First-principles data

ZrSnGeSiO8 [I-4] by rigid-ion Morse (force field) → conventional cell volume 247.3 Å³, number of atoms in the cell 24
Rb₄PCl [P6̄m2] by GGA-PBEsol → conventional cell volume (6 atoms) 209.3 Å³
InAl₂As₂Sb [Pm] by r²SCAN → conventional cell volume (12 atoms) 318.7 Å³
TlSr₂SbO₆ [R3̄] by r²SCAN → conventional cell volume (hexagonal axes, 30 atoms) 421.2 Å³
KRb₂P [Fm3̄m] by PBEsol+D3 → conventional cell volume 516.4 Å³, number of formula units Z 4
PtNi8 [I4/mmm] by GGA-PBEsol → conventional cell volume 197.5 Å³, number of atoms in the cell 18
ordered CdSe₀.₅Te₀.₅ [R3m] by r²SCAN → conventional cell volume (hexagonal axes, 24 atoms) 766.8 Å³
VOCl₂ [Imm2] by r2SCAN+rVV10 → conventional cell volume (8 atoms) 148.3 Å³